First-principles data

crystal & space group & method & result \\
\hline
AlGa3N3Sb & P3m1 & DFT (PBEsol) & volume of the conventional unit cell 118.1 Å³; number of formula units Z 1 \\
Al3InAs4 & Cm & PET-OMAD-S (machine-learned potential) & unit-cell volume 386.0 Å³; number of atoms in the cell 16 \\
PtAgLiCl6 & P-31c & DFT (r2SCAN) & conventional cell volume (18 atoms) 396.0 Å³ \\
CuSi3 & P-6m2 & DFT (PBE) & volume of the conventional unit cell (4 atoms) 55.01 Å³ \\
BiMg2Ba4AsSb2 & Pm & HSE12s+SOC & volume of the conventional unit cell 371.6 Å³; number of atoms in the cell 10 \\
La4W6O23F & P-1 & hybrid DFT (HSE06) & unit cell volume 1038 Å³; number of atoms in the cell 68; volume per atom 15.26 Å³ \\
Ga4B3P7 & R3m & r2SCAN+D3(BJ)-ATM & unit cell volume (hexagonal axes, Z = 3) 685.9 Å³ \\
Al5RhMoW & P4/mmm & DFT (PBEsol) & cell volume V 117.8 Å³; number of atoms in the cell 8; volume per atom 14.72 Å³ \\
Mo2Al & Cmcm & SCAN+rVV10 & unit cell volume 183.1 Å³; number of atoms in the cell 12; volume per atom 15.26 Å³ \\
TlMgP & P4/nmm & DFT (r2SCAN) & volume of the conventional unit cell 144.1 Å³; number of atoms in the cell 6 \\
SiI4 (silicon tetraiodide) & I-42m & HSE06+D3 & cell volume V (10 atoms) 479.1 Å³ \\
MnGa4 & Im-3m & r2SCAN+rVV10 & unit-cell volume 170.7 Å³; number of atoms in the cell 10 \\
Cd2MgS3 & Pmn21 & DFT (PBEsol) & volume of the conventional unit cell 286.7 Å³; number of atoms in the cell 12 \\
WIn2CsF8 & P-1 & r2SCAN+U & volume of the unit cell (Z = 1) 225.2 Å³; volume per atom 18.77 Å³ \\
Al5Ra3 & P63/mmc & DFT (r2SCAN) & cell volume (16 atoms) 514.4 Å³ \\
Ni2LuP2 & P-3m1 & DFT (PBEsol) & unit cell volume (Z = 1) 73.51 Å³ \\
NiHfGe & Pnma & DFT-LDA & cell volume V (12 atoms) 173.9 Å³ \\
Au6PtCd & I4/mmm & DFT (PBEsol) & volume of the unit cell 271.2 Å³; number of formula units Z 2 \\
GaAl2InBP5 & Cm & PET-OMat-S (machine-learned potential) & conventional cell volume (Z = 4) 801.9 Å³ \\
CuMo3 & P2/m & r2SCAN+SOC & volume of the unit cell 59.21 Å³; number of formula units Z 1; volume per atom 14.80 Å³ \\
KH2PO4 & Fdd2 & DFT (r2SCAN) & unit-cell volume 775.0 Å³; number of atoms in the cell 64; volume per atom 12.11 Å³ \\
Tl3Sr & Pm-3m & DFT (r2SCAN) & unit-cell volume (Z = 1) 121.0 Å³ \\
Rb8In27Sb19 & R3m & r2SCAN+rVV10 & unit cell volume (hexagonal axes, 162 atoms) 5450 Å³ \\
ZrHf3O8 & P1 & BEEF-vdW & volume of the unit cell (12 atoms) 142.1 Å³ \\